DFT results

formula & space group & method & result \\
\hline
anatase-type zirconia & - & MACE-MPA-0 (machine-learned potential) & volume of the conventional unit cell (12 atoms) 179.9 Å³ \\
Ti$_{3}$Ag$_{4}$ & I4/mmm & r2SCAN & volume of the unit cell 236.4 Å³; number of formula units Z 2 \\
KZnCrO$_{4}$F & C2/c & r2SCAN & unit cell volume (Z = 4) 442.2 Å³ \\
AuCu3-type PuAl$_{3}$ & - & mBEEF & cell volume V (Z = 1) 73.46 Å³ \\